| Formula | Space group | Theory | Density [g/cm³] | Cohesive energy [eV/atom] | States at Fermi level [per eV per atom] |
|---|---|---|---|---|---|
| AuBe | Pm-3m | PBE | 13.16 | 3.51 | 0.24 |